DFT results

Q: What does DFT (r2SCAN) give for hcp zirconium (+2% biaxial strain in (0001), no Poisson relaxation)?
A: The resistivity times mean free path, ρλ (in the basal plane) is 16.50 10⁻¹⁶ Ω m², the resistivity times mean free path, ρλ (along c) is 12.41 10⁻¹⁶ Ω m², the energy relative to the unstrained cell is 12.30 meV/atom and the mean in-plane stress, positive in tension is 4.024 GPa.